Calculated properties

Within r²SCAN, MgTaAu₆ (space group P4/mmm) (+2.4% biaxial strain parallel to (100)) is found to have an average DOS within approximately ±0.2 eV of the Fermi level of 0.505 states/eV per atom, a strain energy of 3.074 meV atom⁻¹ and an average in-plane stress (tensile positive) of 1.597 GPa.
ordered Ba₀.₂Ca₀.₈Au (space group P4/mmm) was studied in r²SCAN, where its DOS at the Fermi level (SOC included) equals 0.57 per eV per atom.
Within r2SCAN+rVV10, K₃Ce₂PaSe₆ (space group C2/m) is found to have an average atomic basin volume of potassium from Bader analysis of 21.5 Å³, an average atomic basin volume of cerium from Bader analysis of 22.0 Å³, an average atomic basin volume of protactinium from Bader analysis of 22.6 Å³ and an average atomic basin volume of selenium from Bader analysis of 39.5 Å³.
The (110) facet of kesterite Cu₂BeSnSe₄ (terminated by a half-occupied layer of Se over CuBe, from the bulk band edges) was studied in HSE06, where its E_vac − E_CBM equals 4.97 eV.
Within r2SCAN+rVV10, a-Hf₂₄Ti₉.₃O₆₆.₇ (remark: a learned potential made the glass) is found to have a harmonic lattice specific heat CV at 100 K of 0.128 J g⁻¹ K⁻¹, a harmonic lattice specific heat CV at 150 K of 0.196 J g⁻¹ K⁻¹, a harmonic lattice specific heat CV at 200 K of 0.250 J g⁻¹ K⁻¹, a harmonic lattice specific heat CV at 250 K of 0.291 J g⁻¹ K⁻¹, a harmonic lattice specific heat CV at 300 K of 0.321 J g⁻¹ K⁻¹ and a harmonic lattice specific heat CV at 400 K of 0.360 J g⁻¹ K⁻¹.
Ac₂Ge₂O₇ (space group P2₁2₁2₁) was studied in r²SCAN, where its mass per unit volume equals 6.62 g/cm3, its E_hull (compound itself excluded from the hull) equals 22 meV atom⁻¹ and its cohesive energy (E_coh) equals 5.96 eV per atom.
Within r2SCAN+rVV10, C₁₃H₃₂Br₂N₂O₂ (space group P1) is found to have a second-order elastic constant C45 of -0.7 GPa, a second-order elastic constant C46 of -0.5 GPa and a second-order elastic constant C56 of -0.7 GPa.
LiGaRh₄O₈ (space group F4̄3m) was studied in r²SCAN, where its second-order elastic constant C11 equals 256 GPa, its second-order elastic constant C12 equals 134 GPa and its second-order elastic constant C44 equals 64.1 GPa.